At the r²SCAN with the gap of HSE06, with independent particles level, ScSiTe₃ in R3̄ shows a thin-film extinction coefficient (k) at λ = 365 nm of 1.05 and an optical constant n of the film at a wavelength of 365 nm of 3.48.
At the r²SCAN with the gap of HSE06, with independent particles level, HfZrPt2Ge2 in P-4m2 shows a thin-film extinction coefficient (k) at λ = 365 nm of 3.24 and an optical constant n of the film at a wavelength of 365 nm of 4.20.
At the r²SCAN+rVV10, with independent particles level, Ti₄SnSe₈ in R3̄m shows a thin-film extinction coefficient (k) at λ = 365 nm of 1.51 and an optical constant n of the film at a wavelength of 365 nm of 2.99.
At the r²SCAN, with independent particles level, B2 CoGa shows a thin-film extinction coefficient (k) at λ = 365 nm of 1.51 and an optical constant n of the film at a wavelength of 365 nm of 2.32.